DFT results

monoclinic CsTlMnCl4 (P2_1/m, monoclinic) by r2SCAN+U+rVV10 -> me* along a 0.57 m0, electron effective mass along the b axis 0.60 m0, conduction-band effective mass normal to the (001) plane 11 m0
TaNb2W (Fm-3m) by r²SCAN -> average Bader volume per Ta atom 17.5 Å3, average Bader volume per Nb atom 15.6 Å3, average Bader volume per W atom 20.8 Å3
orthorhombic BaAg2ZnAl (Imm2, orthorhombic) by r²SCAN -> calculated bandgap 0.00 eV
cubic MgMo2O4 (Fd-3m, cubic) by PET-MAD-S 1.6 (machine-learned potential) -> lowest Γ-point phonon frequency excluding acoustic modes (imaginary reported as negative) -590.9 1/cm
Na3PaV2Te6 (C2/m) by r2SCAN+rVV10 -> formation energy from the elements -0.97 eV per atom
monoclinic Ag3AlGa2O6 (C2/m, monoclinic), ε_[001] = +2%, uniaxial by PBEsol (remark: doubtful) -> ε(0) 11.4
monoclinic ordered Ga0.25Al0.75N (Cm, monoclinic), temperature: 300 K by r²SCAN -> lattice thermal conductivity (kL) 150 W m⁻¹ K⁻¹, kL (no isotope scattering) 150 W m⁻¹ K⁻¹, phonon thermal conductivity for a grain size of 100 nm 41 W m⁻¹ K⁻¹, lattice thermal diffusivity αL 60 mm²/s, constant-volume heat capacity 2.43 MJ/(m³ K), heat-capacity-weighted anharmonic phonon linewidth as a percentage of frequency 0.26
monoclinic CaLaAgTe3 (P2_1/m, monoclinic) by PBEsol -> calculated bandgap 0.56 eV